DFT results

formula, space group, theory, remark, total magnetic moment per formula unit [μB]
Gd2OSe2, Pnma, r2SCAN, -, 0.00
MnFeCo3Ni2Pd, P-1, r2SCAN, another spin order may be lower, 13.95
Zr7TaO16, P1, r2SCAN, -, 1.00
Dy2O3, P4_2/nmc, r2SCAN, 4f moments left out, 0.00
Ba3NiN2O, P4/mmm, LDA, other calculations of this phase find no net moment, 1.30
CaBeTiPb2, P4/nmm, PBE, another spin order may be lower, 1.41
FeN2, Pnnm, HSE06, -, 0.00
Li2CO3·H2O, P2_1/c, r2SCAN+rVV10, -, 0.00